DFT results

formula, space group, method, incompressibility [GPa]
Pd₂Au₇, #162, r2SCAN meta-GGA, 161
CaIn₂O₄, #227, r2SCAN meta-GGA, 137
Y₄Rh₃Si, #25, r2SCAN meta-GGA, 95
LiThCu₄, #186, r2SCAN meta-GGA, 103
TiNb₃C₄, #65, r2SCAN meta-GGA, 301
Hg5SSeTe3, R3m, SevenNet-l3i5 (machine-learned potential), 36
ZrTiB, #8, r2SCAN meta-GGA, 137
La2PdCu, P4/mmm, HSE06 hybrid DFT, 60
Li₂MgI₄, #12, DFT (PBEsol), 15
Nb2NiPt3, C2, PET-OMat-S (machine-learned potential), 221
Zr₂FeSi₂, #12, MACE-MPA-0 (machine-learned potential), 144
HgPt3S4, P21/c, r2SCAN+rVV10, 88
Hf₄ZnInC₂, #187, PET-MAD-S 1.6 (machine-learned potential), 122
Ca5ZnGa2, I4/mcm, r2SCAN meta-GGA, 30
Pb₂Y₂Bi₄O₁₁, #1, r2SCAN+U, 49
NbPtCu₄, #216, MACE-MPA-0 (machine-learned potential), 201
Rb3Ce2SnS6, C2/m, r2SCAN+rVV10, 43
ScPd2Si2, I4/mmm, SevenNet-l3i5 (machine-learned potential), 137
MgCuP, #62, r2SCAN meta-GGA, 101
CaMg₃Ni₈, #160, r2SCAN meta-GGA, 125
Ba3IrN3, P63/m, r2SCAN meta-GGA, 57
Sr8PtN4, R-3m, r2SCAN+rVV10, 37
Zr₆PtSn₂, #189, r2SCAN meta-GGA, 120
Ag₂SnTe₂S, #36, r2SCAN meta-GGA, 43